First-principles data

vanadyl molybdate (VMoO5) (P4/n, tetragonal) by r²SCAN+U+rVV10 -> elastic constant C11 137 GPa, elastic constant C12 -12.2 GPa, elastic constant C13 23.7 GPa, elastic constant C33 36.4 GPa, elastic constant C44 37.8 GPa, elastic constant C66 44.7 GPa
RbGe3TaO9 (P-6c2, hexagonal) by DFT (r2SCAN) -> elastic constant C11 118 GPa, elastic constant C12 27.2 GPa, elastic constant C13 54.9 GPa, elastic constant C33 170 GPa, elastic constant C44 33.1 GPa
C8H10Cl2O2Ru (P-1, triclinic) by r²SCAN+rVV10 -> elastic constant C11 23.9 GPa, elastic constant C12 7.1 GPa, elastic constant C13 11.1 GPa, elastic constant C22 36.0 GPa, elastic constant C23 13.0 GPa, elastic constant C33 31.0 GPa
Ag2Mo2O5(SeO3)2 (C2/c, monoclinic) by DFT (r2SCAN) -> elastic constant C11 92.4 GPa, elastic constant C12 36.3 GPa, elastic constant C13 50.3 GPa, elastic constant C22 63.0 GPa, elastic constant C23 41.5 GPa, elastic constant C33 109 GPa